Calculated properties

A neutral Pd vacancy (4-fold site) in Y2IrPd3Ga4 (space group P-4m2) (30-atom cell, from the pure elements) was studied in r²SCAN+SOC (remark: doubtful: it includes the strain energy of another functional's geometry), where its defect formation enthalpy ΔH_f equals 1.51 eV.
A neutral Zn-on-Pt antisite in Y2PtZn5 (space group P21/m) (32-atom cell, from the pure elements) was studied in PET-MAD-S 1.6 (machine-learned potential), where its defect formation enthalpy ΔH_f equals 1.29 eV.
The point defect Ga_Pd (q = 0) in Sr-Pd-Ga compound Sr2PdGa3 (space group P-6m2, no. 187) (24-atom cell, from the pure elements) was studied in PBEsol, where its defect formation enthalpy ΔH_f equals 0.41 eV.
The point defect v_Te (q = 0) in Ca2TeO5 (space group C2/c, no. 15) (32-atom cell, from the pure elements) was studied in HSE06 (remark: doubtful: it includes the strain energy of another functional's geometry), where its defect formation enthalpy ΔH_f equals 9.23 eV.
Within r2SCAN, the point defect v_Y (q = 0) (20-fold site) in yttrium iridium boride (Y3Ir7B2) (space group C2/m, no. 12) (36-atom cell, from the pure elements) is found to have a defect formation enthalpy ΔH_f of 4.44 eV.
The point defect v_Tm (q = 0) in Tm-Be compound TmBe13 (space group Fm-3c, no. 226) (Tm-rich) was studied in r2SCAN, where its defect formation enthalpy ΔH_f equals 5.05 eV.
Within HSE06, a neutral O vacancy (4-fold site) in SrMgS2O8 (space group R-3) (48-atom cell, from the pure elements) is found to have a defect formation enthalpy ΔH_f of 3.03 eV.
The point defect v_Pd (q = 0) in palladium silicide (Pd4Si) (space group Cmmm, no. 65) (site 4i at 0 0.36 0, Pd-rich) was studied in r2SCAN, where its defect formation enthalpy ΔH_f equals 1.47 eV.
Within PBEsol+D3(BJ), the point defect Se_Te (q = 0) in MgCd2Se2Te (space group P3m1, no. 156) (24-atom cell, from the pure elements) (remark: doubtful: it includes the strain energy of another functional's geometry) is found to have a defect formation enthalpy ΔH_f of -0.40 eV.
The point defect v_N (q = 0) in Al4NP3 (space group Amm2, no. 38) (32-atom cell, from the pure elements) was studied in mBEEF (remark: doubtful: it includes the strain energy of another functional's geometry), where its defect formation enthalpy ΔH_f equals 3.75 eV.
Within SevenNet-0 (machine-learned potential), the point defect H_i (q = 0) in titanium selenide (Ti2Se3) (space group R-3, no. 148) (30-atom cell, Ti-rich) is found to have a defect formation enthalpy ΔH_f of 0.57 eV.
Within PBEsol, the point defect v_Cs (q = 0) in CsHF (space group C2/m, no. 12) (24-atom cell, from the pure elements) is found to have a defect formation enthalpy ΔH_f of 4.25 eV.
A neutral Ag-on-Ga antisite in ScAgGa (space group P-6m2) (36-atom cell, from the pure elements) was studied in r2SCAN, where its defect formation enthalpy ΔH_f equals 1.11 eV.
The point defect v_Te (q = 0) in defect chalcopyrite ZnGa2Te4 (Te-rich) was studied in r2SCAN, where its defect formation enthalpy ΔH_f equals 2.36 eV.
The point defect Ag_Pd (q = 0) in Sr-Pd-Ag compound SrPdAg4 (space group F-43m, no. 216) (24-atom cell, from the pure elements) was studied in SCAN+rVV10 (remark: doubtful: it includes the strain energy of another functional's geometry), where its defect formation enthalpy ΔH_f equals -0.06 eV.
Within r²SCAN+rVV10, the point defect v_P (q = 0) in In4AsP3 (space group P-43m, no. 215) (P-rich) is found to have a defect formation enthalpy ΔH_f of 2.90 eV.
A neutral In-on-Hf antisite in Hf6InN (space group R-3) (32-atom cell, from the pure elements) was studied in r2SCAN, where its defect formation enthalpy ΔH_f equals 0.79 eV.
Within PBEsol, the point defect Pt_Si (q = 0) in platinum gallium silicide (PtGaSi) (space group P4/nmm, no. 129) (24-atom cell, from the pure elements) is found to have a defect formation enthalpy ΔH_f of 1.20 eV.
The point defect La_Mg (q = 0) in magnesium lanthanum platinum germanide (MgLaPtGe2) (space group I-4m2, no. 119) (25-atom cell, from the pure elements) was studied in PBEsol, where its defect formation enthalpy ΔH_f equals 1.20 eV.
Within PBEsol, the point defect v_Al (q = 0) in Mg-Pd-Ga-Al compound Mg3PdGa2Al3 (space group P31m, no. 157) (27-atom cell, from the pure elements) is found to have a defect formation enthalpy ΔH_f of 1.58 eV.
Within r2SCAN, the point defect v_O (q = 0) in gadolinium bismuth oxide (Gd3BiO7) (space group P-1, no. 2) (site 2i at 0.29 0.07 0.51, O-rich) is found to have a defect formation enthalpy ΔH_f of 1.68 eV.
The point defect Ta_Co (q = 0) in Ta-Ru-Co-Zn compound TaRuCoZn (space group F-43m, no. 216) (32-atom cell, from the pure elements) was studied in HSE06 (remark: doubtful: it includes the strain energy of another functional's geometry), where its defect formation enthalpy ΔH_f equals 2.26 eV.
The point defect Hg_Cd (q = 0) (site 3 of 5) in cadmium mercury zinc sulfide (Cd5Hg2ZnS8) (space group P1, no. 1) (32-atom cell, from the pure elements) was studied in vdW-DF-cx (remark: doubtful: it includes the strain energy of another functional's geometry), where its defect formation enthalpy ΔH_f equals 0.74 eV.
Within r2SCAN, the point defect v_Pd (q = 0) in Y-Pd-Al compound Y5PdAl4 (space group P4/mmm, no. 123) (Pd-rich) is found to have a defect formation enthalpy ΔH_f of 2.20 eV.